## MnGeOSe (No. 129)
r2SCAN+rVV10 results
Curie Weiss temperature: -350 K

## Ca3CrN3 (No. 63)
r2SCAN results
Curie Weiss temperature: -79 K

## LaFeGeSi (No. 11)
r2SCAN results
Curie Weiss temperature: -669 K

## Cu2Ge3O8 (No. 12)
r2SCAN+U results
Curie Weiss temperature: -10 K

## Rb2Mn2(SO4)3 langbeinite
r2SCAN+U results
Curie Weiss temperature: -19 K

## CoCr2TiO6 (No. 146)
r2SCAN results
Curie Weiss temperature: -147 K

## Na2MnRh2Se6 (C2/m)
r2SCAN results
Curie Weiss temperature: -6.3 K

## Ca6Cr2N6H (R-3)
r2SCAN results
Curie Weiss temperature: -528 K